First-principles data

Calculations on ordered Mg0.5Zn0.5Al2As2Te (#26) with r2SCAN yield a modulus of rigidity of 32 GPa and an elastic modulus (E) of 81 GPa.
Calculations on Y3Mg3AgZn2 (#189) with r2SCAN yield a modulus of rigidity of 29.1 GPa, an elastic modulus (E) of 75.1 GPa, a Poisson ratio (ν) of 0.29, a calculated density of 4.65 g cm⁻³, a bulk modulus B of 59.9 GPa and a universal anisotropy index (5G_V/G_R + K_V/K_R − 6) of 2.4.
Calculations on CuMnAsO6 (#163) with r2SCAN+U yield a modulus of rigidity of 89.7 GPa, an elastic modulus (E) of 230 GPa, a Poisson ratio (ν) of 0.28, a calculated density of 5.65 g cm⁻³, a bulk modulus B of 172 GPa and a universal anisotropy index (5G_V/G_R + K_V/K_R − 6) of 0.52.
Calculations on Mg3SeS2 (P-3m1) with r2SCAN+rVV10 yield a modulus of rigidity of 55 GPa and an elastic modulus (E) of 132 GPa.
Calculations on Nb4Ga2C (#227) with r2SCAN yield a modulus of rigidity of 111 GPa, an elastic modulus (E) of 281 GPa, a Poisson ratio (ν) of 0.27, a calculated density of 8.18 g cm⁻³, a bulk modulus B of 205 GPa and a universal anisotropy index (5G_V/G_R + K_V/K_R − 6) of 0.11.
With r2SCAN, we obtain for Ta4C3SCl (#160) a modulus of rigidity of 56 GPa and an elastic modulus (E) of 138 GPa.
Calculations on Heusler Fe2TiSi with r2SCAN yield a modulus of rigidity of 171 GPa, an elastic modulus (E) of 419 GPa, a Poisson ratio (ν) of 0.22, a calculated density of 6.93 g cm⁻³, a bulk modulus B of 251 GPa and a universal anisotropy index (5G_V/G_R + K_V/K_R − 6) of 0.01.
With r2SCAN, we obtain for ScMg4Zn7 (#156) a modulus of rigidity of 34.6 GPa, an elastic modulus (E) of 89.2 GPa, a Poisson ratio (ν) of 0.29, a calculated density of 4.91 g cm⁻³, a bulk modulus B of 70.2 GPa and a universal anisotropy index (5G_V/G_R + K_V/K_R − 6) of 0.20.
Calculations on Sr2Mg6AgZn (#166) with r2SCAN yield a modulus of rigidity of 20.7 GPa, an elastic modulus (E) of 51.5 GPa, a Poisson ratio (ν) of 0.25, a calculated density of 2.97 g cm⁻³, a bulk modulus B of 33.8 GPa and a universal anisotropy index (5G_V/G_R + K_V/K_R − 6) of 1.3.
Calculations on ScTa4C4 (#87) with r2SCAN yield a modulus of rigidity of 171 GPa, an elastic modulus (E) of 417 GPa, a Poisson ratio (ν) of 0.22, a calculated density of 12 g cm⁻³, a bulk modulus B of 244 GPa and a universal anisotropy index (5G_V/G_R + K_V/K_R − 6) of 0.20.
Calculations on Ho2Ti3Si4 (#92) with r2SCAN yield a modulus of rigidity of 86.0 GPa, an elastic modulus (E) of 208 GPa, a Poisson ratio (ν) of 0.21, a calculated density of 6.11 g cm⁻³, a bulk modulus B of 121 GPa and a universal anisotropy index (5G_V/G_R + K_V/K_R − 6) of 0.12.
With r2SCAN, we obtain for TaFeCoGa (#216) a modulus of rigidity of 110 GPa, an elastic modulus (E) of 279 GPa, a Poisson ratio (ν) of 0.26, a calculated density of 11.6 g cm⁻³, a bulk modulus B of 195 GPa and a universal anisotropy index (5G_V/G_R + K_V/K_R − 6) of 0.27.
With r2SCAN, we obtain for FeCo10B3 (Fm-3m) a modulus of rigidity of 84.9 GPa, an elastic modulus (E) of 226 GPa, a Poisson ratio (ν) of 0.33, a calculated density of 8.13 g cm⁻³, a bulk modulus B of 224 GPa and a universal anisotropy index (5G_V/G_R + K_V/K_R − 6) of 0.65.
With r2SCAN, we obtain for Pd3ZnSb8 (R-3) a modulus of rigidity of 30.8 GPa, an elastic modulus (E) of 82.3 GPa, a Poisson ratio (ν) of 0.33, a calculated density of 7.96 g cm⁻³, a bulk modulus B of 82.8 GPa and a universal anisotropy index (5G_V/G_R + K_V/K_R − 6) of 0.65.
With r2SCAN, we obtain for Ti4MoCo3 (P4/mmm) a modulus of rigidity of 65 GPa.
With r2SCAN, we obtain for SrLaAg2 (#225) a modulus of rigidity of 19.3 GPa, an elastic modulus (E) of 50.6 GPa, a Poisson ratio (ν) of 0.31, a calculated density of 6.50 g cm⁻³, a bulk modulus B of 44.7 GPa and a universal anisotropy index (5G_V/G_R + K_V/K_R − 6) of 0.10.